First-principles data

At the DFT (PBE) level, monoclinic ErCl3 (C2/m) shows a unit-cell volume of 563.8 Å³ and a number of formula units Z of 4. According to DFT (PBEsol), trigonal BaCuTeO6 (P-31c) has a unit-cell volume of 262.5 Å³, a number of atoms in the cell of 18 and a volume per atom of 14.58 Å³. At the optPBE-vdW level, tetragonal Co2CrS4 (P-42m) shows a unit-cell volume of 136.8 Å³ and a number of atoms in the cell of 7. At the MS-B86bl level, trigonal Ta2Si3C5 (P3m1) shows a unit-cell volume of 119.7 Å³ and a number of formula units Z of 1. At the PET-OMAD-S (machine-learned potential) level, rhombohedral BiAs3 (R-3m) shows a unit-cell volume (hexagonal axes, Z = 6) of 606.9 Å³. According to rVV10, rhombohedral LaOF has a unit-cell volume (hexagonal axes, 18 atoms) of 292.6 Å³. At the DFT (PBEsol) level, NiFe2Se4 (C2/m) shows a unit-cell volume of 217.0 Å³ and a number of atoms in the cell of 14. According to DFT (PBE), monoclinic Ni8GeSi3 (Pm) has a unit-cell volume of 135.6 Å³ and a number of formula units Z of 1.